Computed values

formula, symmetry, functional, result
monoclinic VSn₂S₂Se₄, No. 12, r²SCAN+rVV10, conventional cell volume (Z = 2) 425.9 Å³
hexagonal KSe, No. 194, r²SCAN+rVV10, conventional cell volume 263.8 Å³; number of atoms in the cell 8
ThPtGa, P-62m, DFT (r2SCAN), conventional cell volume (Z = 3) 191.2 Å³
tetragonal HfNiAl₅, No. 123, DFT (LDA), conventional cell volume (7 atoms) 108.1 Å³
orthorhombic NbW₂Mo₂, No. 42, DFT-PBEsol, conventional cell volume 317.2 Å³; number of formula units Z 4
HfTaC2, P4/mmm, MACE-MPA-0 (machine-learned potential), conventional cell volume 47.16 Å³; number of atoms in the cell 4; volume per atom 11.79 Å³
tetragonal NiCuAl, No. 107, MACE-MPA-0 (machine-learned potential), conventional cell volume (Z = 2) 72.42 Å³
tetragonal LiAuF₄, No. 140, hybrid DFT (HSE06), conventional cell volume (Z = 4) 305.5 Å³
tetragonal Co₄Ni₅, No. 139, MEAM (force field), conventional cell volume (Z = 2) 198.1 Å³; volume per atom 11.01 Å³
zinc-blende GaP, F-43m, PET-OMAD-S (machine-learned potential), conventional cell volume (8 atoms) 160.8 Å³
CsMg4Bi3, P4/mmm, rSCAN, conventional cell volume 273.5 Å³; number of atoms in the cell 8
orthorhombic TaNiPd, No. 63, DFT (r2SCAN), conventional cell volume (Z = 4) 169.6 Å³